Computed values

HfZrCoAs (P21/m) by DFT-r2SCAN → near-Fermi-level density of states (DOS, window half-width ≈ 0.2 eV) 0.641 states/eV per atom